First-principles data

When CaIrGeSi2 in I4mm, no. 107 is calculated with r2SCAN, the energy above the convex hull is 68 meV per atom, the E_coh is 5.12 eV/atom, the density of states at the Fermi level is 0.35 per eV per atom, the unrenormalized Sommerfeld coefficient γ_0 is 4.15 mJ/(mol K²), the volumetric mass density is 6.68 g cm⁻³ and the ΔH_f (incl. SOC) is -0.625 eV/atom.
We ran r2SCAN on Eu2AlTiO6 in P21/c, no. 14 and found that its energy above the convex hull is 0.0 meV per atom, its E_coh is 6.40 eV/atom, its density of states at the Fermi level is 1.00 per eV per atom, its unrenormalized Sommerfeld coefficient γ_0 is 23.6 mJ/(mol K²) and its volumetric mass density is 7.10 g cm⁻³.